DFT results

r²SCAN predicts that LiScAgAl (F-43m, no. 216) has a conventional cell volume of 269.4 Å³ and a number of formula units Z of 4.
r2SCAN+rVV10 gives Sc4Bi3Se (Cmmm, no. 65) a conventional cell volume (Z = 2) of 401.9 Å³.
B3LYP predicts that rock-salt TiC (Fm-3m) has a conventional cell volume of 81.92 Å³, a number of atoms in the cell of 8 and a volume per atom of 10.24 Å³.
revPBE gives Zn2STe (P3m1, no. 156) a conventional cell volume of 104.6 Å³ and a number of atoms in the cell of 4.
optB88-vdW predicts that BaPdSi3 (I4mm, no. 107) has a conventional cell volume (10 atoms) of 206.7 Å³.
HISS predicts that Cd3Hg5S6Se2 (P3m1, no. 156) has a conventional cell volume of 417.7 Å³ and a number of atoms in the cell of 16.
GGA-PBEsol gives Ti5In2Sb (I4/mmm) a conventional cell volume of 284.8 Å³ and a number of atoms in the cell of 16.
r²SCAN predicts that PtNiSi2 (Pmc21, no. 26) has a conventional cell volume of 107.7 Å³ and a number of atoms in the cell of 8.
MACE-MPA-0 (machine-learned potential) predicts that Ca4ZnO5 (I4, no. 79) has a conventional cell volume (Z = 2) of 267.8 Å³.
MACE-MPA-0 (machine-learned potential) predicts that Au3Na5O4 (I4/mmm, no. 139) has a conventional cell volume of 397.9 Å³ and a number of formula units Z of 2.
MACE-MPA-0 (machine-learned potential) gives scandium(III) sulfide (Pbcn, no. 60) a conventional cell volume (Z = 4) of 410.9 Å³.
r2SCAN+rVV10 gives PtSnS3 (Pnma, no. 62) a conventional cell volume (Z = 4) of 413.6 Å³ and a volume per atom of 20.68 Å³.
GGA-PBEsol gives Pd2In3 (P63/mmc, no. 194) a conventional cell volume (Z = 2) of 209.6 Å³ and a volume per atom of 20.96 Å³.
GGA-PBEsol predicts that Sn3CGe2 (Cm, no. 8) has a conventional cell volume (Z = 4) of 573.0 Å³ and a volume per atom of 23.87 Å³.
PBE+D3 predicts that ZnSiN2 (P3m1) has a conventional cell volume (4 atoms) of 42.44 Å³.
DFT-LDA predicts that VPd2Cu (P4/mmm, no. 123) has a conventional cell volume (Z = 1) of 51.91 Å³ and a volume per atom of 12.98 Å³.
DFT-LDA gives cubic aluminum nitride (F-43m, no. 216) a conventional cell volume of 82.23 Å³ and a number of atoms in the cell of 8.
r²SCAN predicts that LiLaSiS4 (Ama2) has a conventional cell volume (Z = 4) of 617.1 Å³.
GGA-PBE gives BaSb2 (Cmcm) a conventional cell volume of 425.5 Å³ and a number of formula units Z of 4.
r2SCAN+D3(BJ)-ATM predicts that Ti6C2O (P42/mnm, no. 136) has a conventional cell volume of 227.7 Å³ and a number of atoms in the cell of 18.
GGA-PBEsol gives CaSrSn2O6 (Fm-3m) a conventional cell volume (40 atoms) of 527.2 Å³ and a volume per atom of 13.18 Å³.
r2SCAN+rVV10 gives CaGeSi (R-3m, no. 166) a conventional cell volume (hexagonal axes) of 405.0 Å³ and a number of atoms in the cell of 18.
PET-MAD-S 1.6 (machine-learned potential) gives IrPd5 (P-6m2) a conventional cell volume of 88.87 Å³ and a number of atoms in the cell of 6.
GGA-PBEsol predicts that IrIn2O6 (P42/mnm) (remark: doubtful) has a conventional cell volume (18 atoms) of 220.6 Å³ and a volume per atom of 12.25 Å³.
r²SCAN gives MgCdSi2P4 (I-4, no. 82) a conventional cell volume of 336.7 Å³ and a number of formula units Z of 2.
GGA-PBEsol gives HfSnO4 (Pm, no. 6) a conventional cell volume (6 atoms) of 69.51 Å³ and a volume per atom of 11.59 Å³.
PET-OMat-S (machine-learned potential) gives Y8Ir6CuAu (I4/mmm, no. 139) a conventional cell volume (32 atoms) of 662.1 Å³.
r2SCAN+rVV10 predicts that BaPtI6 (C2/c, no. 15) has a conventional cell volume of 1240 Å³ and a number of atoms in the cell of 32.
HSE gives Sr2CaIn2As4 (C2/m, no. 12) a conventional cell volume of 532.5 Å³ and a number of formula units Z of 2.
WC predicts that RbTl3I4 (Cmmm) has a conventional cell volume (Z = 2) of 679.2 Å³.
r2SCAN+SOC predicts that LaPtGe3 (I4mm, no. 107) has a conventional cell volume (10 atoms) of 202.8 Å³.
r²SCAN predicts that BaMgTe2 (R-3m, no. 166) has a conventional cell volume (hexagonal axes, Z = 3) of 412.7 Å³.